First-principles data

r2SCAN+rVV10 run on K2AcUSe4 (P2/m) finished: E_hull = 13 meV atom⁻¹, E_coh = 4.66 eV per atom, ρ = 5.54 g/cm^3, E_form (SOC) = -1.832 eV per atom